First-principles data

Pd5FeSi (P4/mmm) by r2SCAN → unit cell volume 103.3 Å³, number of formula units Z 1
CaSr4O5 (I4/m) by B1WC → unit cell volume (20 atoms) 322.6 Å³, volume per atom 16.13 Å³
stannite HgCu2GeS4 (I-42m) by r2SCAN → unit cell volume 318.3 Å³, number of formula units Z 2
RhRb3H6 (Fm-3m) by PBEsol → unit cell volume 639.4 Å³, number of atoms in the cell 40
Cu2Sr3O4Br2 (I4/mmm) by vdW-DF-cx → unit cell volume 374.0 Å³, number of atoms in the cell 22, volume per atom 17.00 Å³
AuAgMg2Ba (I4mm) by HSE06 → unit cell volume 263.9 Å³, number of atoms in the cell 10
GeSn4S2Te3 (I4mm) by r2SCAN → unit cell volume 581.3 Å³, number of formula units Z 2
As2SbTe3 (P-3m1) by r²SCAN+rVV10 → unit cell volume 344.9 Å³, number of atoms in the cell 12